Computed values

1. rock-salt RbH (Fm-3m): DFT-PBEsol hole conductivity effective mass (directional harmonic mean) 0.826 m_0, shear modulus (VRH average) 9.15 GPa, polycrystalline Young's modulus (Hill) 22.06 GPa, C11 28.38 GPa, C12 4.59 GPa